| compound | symmetry | theory | result |
|---|---|---|---|
| Ag7ZnGa7ReTe4S12 | P1 | r²SCAN | unit cell volume 743.0 Å³; number of atoms in the cell 32 |
| O6 Pb2 Sc1 Ta1 | P4/mmm | GGA-PBEsol | unit cell volume (Z = 1) 133.2 Å³; volume per atom 13.32 Å³ |
| B2 Mo1 V1 | Cc | PET-OMat-S (machine-learned potential) | unit cell volume 312.7 Å³; number of atoms in the cell 32; volume per atom 9.771 Å³ |
| CdSe (cadmium selenide) | Fm-3m | WC | unit cell volume 178.3 Å³; number of formula units Z 4 |
| cubic boron arsenide | F-43m | AM05 | unit cell volume (Z = 4) 108.9 Å³ |
| Cu1 Gd1 Zn2 | Pnma | r²SCAN+rVV10 | unit cell volume 278.1 Å³; number of atoms in the cell 16 |
| Rb2ScCl5 | P4/mmm | SCAN+rVV10 | unit cell volume (Z = 1) 249.8 Å³ |
| Mg1 N3 Ti2 | Immm | r²SCAN | unit cell volume (12 atoms) 114.7 Å³ |
| Ca2IrZn6 | P-3m1 | GGA-PBEsol | unit cell volume 156.9 Å³; number of formula units Z 1; volume per atom 17.43 Å³ |
| β-Nb2C | P-31m | r²SCAN | unit cell volume 126.3 Å³; number of atoms in the cell 9; volume per atom 14.03 Å³ |
| Cu1 Ga1 Hg2 Te4 | I-42m | GGA-PBEsol | unit cell volume (Z = 2) 486.7 Å³ |
| La1 O8 Si2 Ta1 | I-4m2 | GGA-PBEsol | unit cell volume 281.8 Å³; number of formula units Z 2 |
| Cr1 Mn1 S2 | C2/m | r²SCAN | unit cell volume (8 atoms) 136.5 Å³ |
| Ga1 Se3 | P-1 | HSE | unit cell volume 526.7 Å³; number of formula units Z 4; volume per atom 32.92 Å³ |
| B1 Hf4 O3 | Pm-3m | revTPSS | unit cell volume (Z = 1) 96.06 Å³ |
| Er1 Ga3 Pt4 Sr2 | P-4m2 | PET-OMat-S (machine-learned potential) | unit cell volume 216.6 Å³; number of atoms in the cell 10 |
| Ru1 S1 Te1 | Pca21 | r²SCAN+rVV10 | unit cell volume 220.3 Å³; number of formula units Z 4 |
| Al5 Co2 Ni1 Pt2 | Amm2 | GGA-PBEsol | unit cell volume 253.7 Å³; number of formula units Z 2 |
| Cd1 Mg3 Se1 Te3 | P3m1 | r²SCAN | unit cell volume 257.7 Å³; number of atoms in the cell 8; volume per atom 32.21 Å³ |
| S8 Ta5 | C2/m | r²SCAN+D3(BJ) | unit cell volume 464.3 Å³; number of atoms in the cell 26 |
| C6 Nb3 Ta1 V2 | C2/m | r²SCAN | unit cell volume 252.4 Å³; number of formula units Z 2 |
| MgMnCo | P4mm | r²SCAN | unit cell volume 87.84 Å³; number of atoms in the cell 6 |
| Co1 Cu1 In1 | I4mm | GGA-PBEsol | unit cell volume (6 atoms) 81.93 Å³ |
| CdSiP2 | I-42d | HSE | unit cell volume (Z = 4) 339.8 Å³; volume per atom 21.24 Å³ |
| Cd1 Hg4 Se2 Te3 | Imm2 | Stillinger-Weber (force field) | unit cell volume 627.6 Å³; number of atoms in the cell 20 |
| Al1 Ga3 In2 N6 | P3m1 | r²SCAN+rVV10 | unit cell volume 149.8 Å³; number of formula units Z 1 |
| Hg1 Se1 Te1 Zn1 | R3m | SevenNet-l3i5 (machine-learned potential) | unit cell volume (hexagonal axes) 362.7 Å³; number of formula units Z 3; volume per atom 30.23 Å³ |
| Au1 Nb7 | P4/mmm | GFN1-xTB (tight binding) | unit cell volume 143.1 Å³; number of formula units Z 1 |
| LuYInGa | P4mm | r²SCAN | unit cell volume (4 atoms) 94.58 Å³ |
| Pt16BiSb | C2/m | HSE | unit cell volume 570.5 Å³; number of atoms in the cell 36 |
| Li1 Sb2 Te3 Th4 | P-3m1 | r²SCAN+rVV10 | unit cell volume (10 atoms) 310.0 Å³ |
| γ-titanium aluminide | - | SCAN | unit cell volume 32.08 Å³; number of atoms in the cell 2; volume per atom 16.04 Å³ |